{"formula": "AlInF6", "sg": "No. 148", "xc": "r²SCAN", "unit cell volume (hexagonal axes, 24 atoms) [Å³]": 300.0, "volume per atom [Å³]": 12.50}
{"formula": "SrLi4As2", "sg": "No. 166", "xc": "r2SCAN+rVV10", "unit cell volume (hexagonal axes, 21 atoms) [Å³]": 399.2}
{"formula": "Sn11RhGe4O31F", "sg": "No. 42", "xc": "r²SCAN", "unit cell volume [Å³]": 2177, "number of formula units Z": 4}
{"formula": "ZrCrAgS4", "sg": "No. 8", "xc": "r²SCAN", "unit cell volume [Å³]": 284.8, "number of formula units Z": 2, "volume per atom [Å³]": 20.34}